Within r²SCAN, hexagonal Th2FeNiI in P-6m2, no. 187 is found to have a mean surface energy of the equilibrium shape of 0.69 J/m², a share of the equilibrium shape on its main form of face of 53 %, a flatness of the equilibrium shape of 2.59, an elongation of the equilibrium shape of 1, a sphericity of the equilibrium shape of 0.81 and a formation energy of a 5 nm particle of -0.303 eV per atom.